DFT results

According to r2SCAN meta-GGA, the strontium ruthenium boride SrRu2B2 (space group I4/mmm) (remark: metallic, and in good metals electrons carry most of the heat) has a κ_e (Wiedemann–Franz, 300 K) of 13 W/(m K), a ratio of bulk modulus to shear modulus of 2.17, a longitudinal acoustic velocity of 5.18 km s⁻¹, a transverse speed of sound of 2.77 km s⁻¹, a Debye velocity of 3.09 km s⁻¹, a Debye temp. of 359 K and a minimal lattice thermal conductivity (k_min) of 0.91 W/(m K).
According to r2SCAN meta-GGA, MnCo2Al3 intermetallic (space group P4/mmm) (remark: metallic, and in good metals electrons carry most of the heat) has a κ_e at 300 K (Wiedemann–Franz, PBEsol) of 49 W/(m K), a ratio of bulk modulus to shear modulus of 1.22, a longitudinal acoustic velocity of 6.84 km s⁻¹, a transverse speed of sound of 4.29 km s⁻¹, a Debye velocity of 4.72 km s⁻¹, a Debye temp. of 613 K and a minimal lattice thermal conductivity (k_min) of 1.6 W/(m K).
According to r2SCAN meta-GGA, the vanadium gallium carbide V8GaC4 (space group C2/m) (remark: metallic, and in good metals electrons carry most of the heat) has a κ_e (Wiedemann–Franz, 300 K) of 7.2 W/(m K), a ratio of bulk modulus to shear modulus of 2.44, a longitudinal acoustic velocity of 7.44 km s⁻¹, a transverse speed of sound of 3.83 km s⁻¹, a Debye velocity of 4.29 km s⁻¹, a Debye temp. of 572 K and a minimal lattice thermal conductivity (k_min) of 1.7 W/(m K).
According to r2SCAN meta-GGA, Ti4InC2S (space group P-6m2) (remark: metallic, and in good metals electrons carry most of the heat) has a κ_e (Wiedemann–Franz, 300 K) of 42 W/(m K), a ratio of bulk modulus to shear modulus of 1.30, a longitudinal acoustic velocity of 7.61 km s⁻¹, a transverse speed of sound of 4.69 km s⁻¹, a Debye velocity of 5.18 km s⁻¹, a Debye temp. of 644 K and a minimal lattice thermal conductivity (k_min) of 1.6 W/(m K).
According to r2SCAN meta-GGA, CuAu3 intermetallic (space group P4/mmm) (remark: metallic, and in good metals electrons carry most of the heat) has a κ_e (Wiedemann–Franz, 300 K) of 230 W/(m K), a ratio of bulk modulus to shear modulus of 6.56, a longitudinal acoustic velocity of 3.31 km s⁻¹, a transverse speed of sound of 1.18 km s⁻¹, a Debye velocity of 1.34 km s⁻¹, a Debye temp. of 158 K and a minimal lattice thermal conductivity (k_min) of 0.50 W/(m K).
At the r2SCAN+rVV10 level, the strontium palladium antimonide SrPdSb (space group P-6m2) (remark: metallic, and in good metals electrons carry most of the heat) shows a charge-carrier thermal conductivity LσT at 300 K calculated with r²SCAN of 35 W/(m K), a ratio of bulk modulus to shear modulus of 2.41, a longitudinal acoustic velocity of 3.81 km s⁻¹, a transverse speed of sound of 1.97 km s⁻¹, a Debye velocity of 2.20 km s⁻¹, a Debye temp. of 219 K and a minimal lattice thermal conductivity (k_min) of 0.48 W/(m K).
At the r2SCAN meta-GGA level, the tantalum cobalt aluminum carbide Ta3CoAl2C (space group Fd-3m) (remark: metallic, and in good metals electrons carry most of the heat) shows a κ_e (Wiedemann–Franz, 300 K) of 12 W/(m K), a ratio of bulk modulus to shear modulus of 1.36, a longitudinal acoustic velocity of 6.27 km s⁻¹, a transverse speed of sound of 3.82 km s⁻¹, a Debye velocity of 4.22 km s⁻¹, a Debye temp. of 525 K and a minimal lattice thermal conductivity (k_min) of 1.4 W/(m K).
According to r2SCAN meta-GGA, TaVW4Mo2 intermetallic (space group P-4m2) (remark: metallic, and in good metals electrons carry most of the heat) has a κ_e (Wiedemann–Franz, 300 K) of 150 W/(m K), a ratio of bulk modulus to shear modulus of 2.28, a longitudinal acoustic velocity of 5.38 km s⁻¹, a transverse speed of sound of 2.83 km s⁻¹, a Debye velocity of 3.17 km s⁻¹, a Debye temp. of 376 K and a minimal lattice thermal conductivity (k_min) of 0.98 W/(m K).
According to r2SCAN meta-GGA, Ti5Rh3 intermetallic (space group P4/mmm) (remark: metallic, and in good metals electrons carry most of the heat) has a κ_e at 300 K (Wiedemann–Franz, PBEsol) of 15 W/(m K), a ratio of bulk modulus to shear modulus of 2.66, a longitudinal acoustic velocity of 5.96 km s⁻¹, a transverse speed of sound of 2.98 km s⁻¹, a Debye velocity of 3.35 km s⁻¹, a Debye temp. of 403 K and a minimal lattice thermal conductivity (k_min) of 1.1 W/(m K).
At the r2SCAN meta-GGA level, Ti4GaGeN2 (space group P-6m2) (remark: metallic, and in good metals electrons carry most of the heat) shows a κ_e (Wiedemann–Franz, 300 K) of 29 W/(m K), a ratio of bulk modulus to shear modulus of 1.60, a longitudinal acoustic velocity of 7.43 km s⁻¹, a transverse speed of sound of 4.34 km s⁻¹, a Debye velocity of 4.81 km s⁻¹, a Debye temp. of 612 K and a minimal lattice thermal conductivity (k_min) of 1.6 W/(m K).
According to r2SCAN meta-GGA, Hf4RhIn (space group P4/mmm) (remark: metallic, and in good metals electrons carry most of the heat) has a κ_e (Wiedemann–Franz, 300 K) of 22 W/(m K), a ratio of bulk modulus to shear modulus of 2.34, a longitudinal acoustic velocity of 3.96 km s⁻¹, a transverse speed of sound of 2.07 km s⁻¹, a Debye velocity of 2.32 km s⁻¹, a Debye temp. of 252 K and a minimal lattice thermal conductivity (k_min) of 0.60 W/(m K).
At the r2SCAN+rVV10 level, the indium selenide In3Se4 (space group R-3m) (temp. 300 K) (remark: metallic, and in good metals electrons carry most of the heat; the lattice part leaves out scattering by electrons, so may be too high) shows a charge-carrier thermal conductivity LσT at 300 K calculated with r²SCAN of 7.4 W/(m K), a phonon thermal conductivity (κ_ph) of 0.88 W/(m K), a lattice thermal conductivity without isotope scattering of 0.89 W/(m K), a lattice thermal conductivity of a polycrystal with 100 nm grains of 0.77 W/(m K), a phononic thermal diffusivity of 0.55 mm²/s, an isochoric heat capacity per unit volume of 1.59 MJ/(m³ K) and a mode-heat-capacity-weighted average anharmonic linewidth as a percentage of frequency of 4.2.